Task: estimate the r2SCAN result for Sr4MgIn (P4/mmm).
Answer: energy width ΔE of the hyperbolic window 0.00 eV and interband ε2 averaged over 800–2500 nm 31

Task: estimate the r2SCAN result for MgZr5Sb3 (P6_3/mcm).
Answer: energy width ΔE of the hyperbolic window 0.00 eV and interband ε2 averaged over 800–2500 nm 38

Task: estimate the r2SCAN result for Sr3Ir2Zn4 (C2/m).
Answer: energy width ΔE of the hyperbolic window 0.00 eV and interband ε2 averaged over 800–2500 nm 31

Task: estimate the r2SCAN result for Sc5Mg2Ni2Au (P4/mbm).
Answer: energy width ΔE of the hyperbolic window 0.00 eV and interband ε2 averaged over 800–2500 nm 41

Q: What does r2SCAN give for Ni2Pd4P3 (Amm2)?
A: The energy width ΔE of the hyperbolic window is 0.00 eV and the interband ε2 averaged over 800–2500 nm is 26.

Task: estimate the r2SCAN result for monoclinic V6C5 (C2/m).
Answer: energy width ΔE of the hyperbolic window 0.00 eV and interband ε2 averaged over 800–2500 nm 46

Task: estimate the r2SCAN result for Y2MgNi4Sn3 (P-4m2).
Answer: energy width ΔE of the hyperbolic window 0.00 eV and interband ε2 averaged over 800–2500 nm 29

Task: estimate the r2SCAN result for Mg3Ag5In (P63/mcm).
Answer: energy width ΔE of the hyperbolic window 0.00 eV and interband ε2 averaged over 800–2500 nm 47

Q: What does r2SCAN give for AgAuAl (I4mm)?
A: The energy width ΔE of the hyperbolic window is 0.00 eV and the interband ε2 averaged over 800–2500 nm is 26.

Q: What does r2SCAN give for Sr2IrCuN (P4/mmm)?
A: The energy width ΔE of the hyperbolic window is 0.08 eV and the interband ε2 averaged over 800–2500 nm is 9.4.

Q: What does r2SCAN give for Co3Ga (P6_3/mmc)?
A: The energy width ΔE of the hyperbolic window is 0.00 eV and the interband ε2 averaged over 800–2500 nm is 39.

Task: estimate the r2SCAN+rVV10 result for AuInSb (P3m1).
Answer: energy width ΔE of the hyperbolic window 0.00 eV and interband ε2 averaged over 800–2500 nm 41

Task: estimate the r2SCAN result for Pt8Ga2Ge (C2/m).
Answer: energy width ΔE of the hyperbolic window 0.00 eV and interband ε2 averaged over 800–2500 nm 47

Task: estimate the r2SCAN result for Ca2IrCu3 (R-3m).
Answer: energy width ΔE of the hyperbolic window 0.00 eV and interband ε2 averaged over 800–2500 nm 36

Q: What does r2SCAN give for Ta2V3Si (P6_3/mmc)?
A: The energy width ΔE of the hyperbolic window is 0.00 eV and the interband ε2 averaged over 800–2500 nm is 45.

Task: estimate the r2SCAN result for LaNi3PdGa (P2/m).
Answer: energy width ΔE of the hyperbolic window 0.00 eV and interband ε2 averaged over 800–2500 nm 48